Computed values

With r²SCAN with HSE06 band edges, we obtain for the O_i defect in beta-silver aluminate a Franck-Condon shift d_FC for capture of a hole by a center of charge -1 of 0.54 eV and a free-to-bound emission linewidth at 300 K (hole capture in charge state -1) of 0.41 eV.